Computed values

Pd7Ge (Fm-3m, #225) by DFT-r2SCAN -> conventional cell volume (32 atoms) 474.6 Å³
Ga5ScN6 (R3, #146) by DFT-PBEsol -> unit cell volume (hexagonal axes, 36 atoms) 425.2 Å³
LuScCd (P63/mmc) by DFT-r2SCAN -> volume of the conventional unit cell 145.6 Å³, number of formula units Z 2, volume per atom 24.27 Å³
Y3Pd4Ga4 (Immm, #71) by DFT-r2SCAN -> cell volume (Z = 2) 416.2 Å³
indium monosulfide (InS) (R3m, #160) by r2SCAN+rVV10 -> unit-cell volume (hexagonal axes, 12 atoms) 315.8 Å³
MoNi3Zn2 (P4/mmm) by r2SCAN+rVV10 -> unit cell volume (6 atoms) 71.24 Å³
Rb3Li2CuF9 (P-3m1, #164) by DFT-r2SCAN -> unit-cell volume 213.3 Å³, number of formula units Z 1
TiZnBi (I4/mmm, #139) by DFT-PBEsol -> volume of the unit cell (12 atoms) 237.7 Å³, volume per atom 19.81 Å³
BeIn2S4 (Pnma, #62) by DFT-r2SCAN -> volume of the conventional unit cell (Z = 4) 572.9 Å³, volume per atom 20.46 Å³
HfTiSi2 (Cmmm, #65) by DFT-PBEsol -> cell volume V 124.9 Å³, number of formula units Z 2
AlIn3O6 (R-3, #148) by DFT-r2SCAN -> unit cell volume (hexagonal axes) 702.7 Å³, number of atoms in the cell 60
Pt4Cu (I4/mmm, #139) by BEEF-vdW -> conventional cell volume (Z = 2) 152.3 Å³
IrAsTe (Pmn21) by r2SCAN-L -> volume of the unit cell 126.0 Å³, number of atoms in the cell 6
MgCdRh8Zn4Ge2 (I4/mmm, #139) by DFT-r2SCAN -> volume of the unit cell 443.9 Å³, number of atoms in the cell 32, volume per atom 13.87 Å³
PbSn2Se3 (P-3m1) by PET-OMat-S (machine-learned potential) -> unit-cell volume (6 atoms) 171.1 Å³
Y2GeRuO8 (C2) by DFT-r2SCAN -> unit-cell volume (24 atoms) 283.4 Å³, volume per atom 11.81 Å³
Cu2In2Se3S (C2) by DFT-r2SCAN -> volume of the unit cell 378.4 Å³, number of formula units Z 2, volume per atom 23.65 Å³
Sr2PtGaGe2 (Imm2, #44) by r2SCAN+rVV10 -> unit cell volume 284.6 Å³, number of formula units Z 2, volume per atom 23.72 Å³
Ag2AuVSe4 (P-42m) by AM05+U -> unit-cell volume (Z = 1) 222.5 Å³, volume per atom 27.81 Å³
CdZr2Mo (P4/mmm, #123) by PET-OMat-S (machine-learned potential) -> unit cell volume (Z = 1) 82.50 Å³
In4GaAlN6 (Cm) by DFT-PBEsol -> conventional cell volume (Z = 2) 330.8 Å³
Ni3CuSi2 (P6/mmm, #191) by DFT (LDA) -> cell volume V (6 atoms) 73.55 Å³
HfZrTiN2 (R3m) by DFT-r2SCAN -> unit cell volume (hexagonal axes, Z = 3) 198.2 Å³, volume per atom 13.22 Å³
LaYBi (P4/nmm, #129) by DFT-PBEsol -> unit cell volume (6 atoms) 188.5 Å³
YPt2In (P63/mmc, #194) by DFT-r2SCAN -> cell volume (Z = 2) 161.8 Å³
Pd2NiSn (P4/mmm, #123) by DFT-PBEsol -> unit cell volume 58.74 Å³, number of atoms in the cell 4
CoAgNi5 (R3m, #160) by DFT-r2SCAN -> unit-cell volume (hexagonal axes, Z = 3) 243.3 Å³
Sr2GeAl7 (P-4m2, #115) by mBEEF -> cell volume V 222.5 Å³, number of atoms in the cell 10
NaMnPuCl6 (P-31c, #163) by r2SCAN+U -> unit cell volume (Z = 2) 484.9 Å³
lanthanum orthoferrite (LaFeO3) (Imma, #74) by DFT-PBEsol (remark: doubtful) -> unit-cell volume (Z = 4) 223.9 Å³
YRu2P2 (I4/mmm) by SG4 -> cell volume (Z = 2) 151.9 Å³
Mg2ZnCdSe4 (Cm, #8) by HISS -> unit cell volume (16 atoms) 413.1 Å³, volume per atom 25.82 Å³